Simulation summary

Na2ScSbS4 (P2/m) by r2SCAN meta-GGA => unit-cell volume 172.4 Å³, number of atoms in the cell 8
GaAl3N3As (Pm, #6) by PET-OMAD-S (machine-learned potential) => cell volume V (8 atoms) 106.0 Å³, volume per atom 13.25 Å³
CoFeO3 (Pna21, #33) by r2SCAN meta-GGA => unit cell volume 396.8 Å³, number of atoms in the cell 40
ZrICl (C2/m) by rVV10 => unit cell volume (Z = 4) 329.1 Å³
W3TeO12 (P1, #1) by r2SCAN+rVV10 => cell volume (16 atoms) 195.8 Å³
CaAgP (F-43m) by r2SCAN+D3(BJ) => conventional cell volume 257.6 Å³, number of formula units Z 4, volume per atom 21.47 Å³
Al2InBNP3 (Cm) by r2SCAN meta-GGA => unit-cell volume (16 atoms) 268.4 Å³
Fe2ScSbS5 (P1) by r2SCAN+rVV10 => cell volume (Z = 2) 387.4 Å³
TiGeN2O (Cm, #8) by r2SCAN meta-GGA => cell volume (20 atoms) 284.0 Å³, volume per atom 14.20 Å³
LiAuO2 (C2/c, #15) by GGA-PBE => unit cell volume 218.4 Å³, number of formula units Z 4
Fe2CoNi (Pmm2, #25) by EAM (force field) => conventional cell volume 136.4 Å³, number of formula units Z 3
Au2PdSn (R3m, #160) by r2SCAN meta-GGA => cell volume V (hexagonal axes) 240.7 Å³, number of atoms in the cell 12
Sr5O4 (I4/m, #87) by GGA-PBEsol => volume of the conventional unit cell (Z = 2) 354.0 Å³, volume per atom 19.67 Å³
Ba6PdAg5 (Cmmm, #65) by GGA-PBEsol => volume of the unit cell (Z = 2) 744.1 Å³
La2PtAu (R-3m, #166) by AM05 => conventional cell volume (hexagonal axes, Z = 3) 330.0 Å³
RuNi6Ag3 (P3m1, #156) by MACE-MPA-0 (machine-learned potential) => volume of the conventional unit cell 134.2 Å³, number of atoms in the cell 10
CdI2-type SiS2 by PET-OMAD-S+D3(BJ) (machine-learned potential) => conventional cell volume 50.25 Å³, number of formula units Z 1
AcCuMgS3 (Cmcm, #63) by HSEsol => cell volume V (24 atoms) 495.8 Å³, volume per atom 20.66 Å³
Be5Cu (F-43m, #216) by GGA-PBEsol => unit cell volume (24 atoms) 201.1 Å³, volume per atom 8.380 Å³
Pd2AgSb (P4/mmm, #123) by optPBE-vdW => volume of the unit cell (4 atoms) 71.92 Å³
RbTbNiS3 (Cmcm, #63) by GGA-PBE => cell volume (Z = 4) 613.7 Å³
CrFeBSb (Pmn21, #31) by PET-OMat-S (machine-learned potential) => unit-cell volume (8 atoms) 105.2 Å³
HfPd2O6 (P-31m) by GGA-PBEsol => volume of the conventional unit cell (Z = 1) 99.60 Å³, volume per atom 11.07 Å³
TiV2P2S (P63/mmc, #194) by r2SCAN meta-GGA => conventional cell volume 186.1 Å³, number of formula units Z 2